Formula; Space group; Functional; Remark; Result
Ba2CaUO6; P21/c; DFT-r2SCAN; -; "high-frequency dielectric constant 3.97; ionic permittivity 12.4; refraction index 1.99; birefringence Δn 0.021; reflectance R (hν < Eg) 0.110; electronic polarisability 19.4 Å³ per formula unit"
Ag3Bi3ZrSe8; R-3m; r2SCAN and r2SCAN+rVV10; has imaginary modes; "high-frequency dielectric constant 16.5; refraction index 4.06; birefringence Δn 0.809; reflectance R (hν < Eg) 0.366; electronic polarisability 76.5 Å³ per formula unit; highest longitudinal-optic (LO) polar mode frequency 194 cm⁻¹"